Calculated properties

TaS₃ (P2₁/m)
functional: r2SCAN+rVV10
energy above the convex hull: 46 meV atom⁻¹
cohesive energy E_c: 5.31 eV per atom
DOS at E_F: 0.23 per eV per atom
bare Sommerfeld coefficient: 2.12 mJ/(mol K²)
theoretical density: 6.37 g/cm³
formation energy per atom including spin-orbit coupling: -0.914 eV per atom
measured: TaS3 (phase not stated): density 5.959 g/cm³ (x-ray)

TiCo4Pt (F-43m), -1.5% biaxial strain in the (111) plane
functional: PBEsol+DMFT
γ: 71.64 mJ/(mol K²)

Zr₃Cu₃Al₂ (P6₃/mcm)
functional: DFT-r2SCAN
energy above the convex hull: 92 meV atom⁻¹
cohesive energy E_c: 4.80 eV per atom
DOS at E_F: 0.72 per eV per atom
bare Sommerfeld coefficient: 13.60 mJ/(mol K²)
theoretical density: 6.45 g/cm³

glassy 56B₂O₃·16.4Al₂O₃·17.2SiO₂·10.3MgO
functional: r2SCAN+rVV10
remark: a learned potential made the glass
vibrational entropy (300 K): 1.66 k_B per atom
zero-point energy (ZPE): 117 meV atom⁻¹